First-principles data

Crystal; Symmetry; System; Functional; Remark; Result
FeSb₂F₈; P1̄; -; r²SCAN+U+rVV10; -; "gap slope with pressure -7.3 meV/GPa; calculated gap slope with log volume 0.23 eV; calculated least direct gap slope with log volume 0.28 eV; log moment slope with log volume 0.01; hydrostatic bulk modulus 31.0 GPa"
CsZn₂TlSb₂; P3̄m1; -; r²SCAN+rVV10; -; "electron mass (in the ab plane) 0.24 m_e; electron mass (along c) 0.34 m_e"
GaAl3O6; R-3; N on O's site, site 18f at 0.01 0.71 0.37, in the growth that favours it most; r²SCAN with HSE06 band edges; further charges may be stable; "formation energy with Fermi level at valence band top (charge +3) -0.43 eV; formation energy with Fermi level at valence band top (charge +1) 1.78 eV; formation energy with Fermi level at valence band top (charge 0) 3.07 eV; formation energy with Fermi level at valence band top (charge -1) 5.85 eV"
SrMo₂O₅(SeO₃)₂; P1̄; -; r²SCAN+rVV10; -; "elastic constant (C44) 38.6 GPa; elastic constant (C55) 23.2 GPa; elastic constant (C66) 25.6 GPa; elastic constant (C14) 4.8 GPa; elastic constant (C15) 10.1 GPa; elastic constant (C16) 10.7 GPa"